DFT results

Zn2Si2SbAs3 in C2
functional: AMSET without the carriers' screening of phonons (r²SCAN's bands fitted to HSE06's, with spin-orbit coupling)
relative contribution of polar optical phonons to electron scattering in the pure crystal at room temperature: 95 %
AMSET peak σS² along the most favourable axis divided by σS² along the least favourable axis at equal n-type doping and 300 K: 1.7
(S²σ)_max along the best-performing axis (n-type, T = 300 K, AMSET): 13.9 μW/(cm K²)
σ (AMSET, ne = 10¹⁹ cm⁻³, T = 300 K): 640 S/cm
μn from AMSET at room temperature and 10¹⁹ electrons/cm³: 399 cm² V⁻¹ s⁻¹